Computed values

| compound | space group | functional | unit cell volume (40 atoms) [Å³] |
|---|---|---|---|
| Nd3Au3Sb4 | I-43d | r2SCAN+rVV10 | 1008 |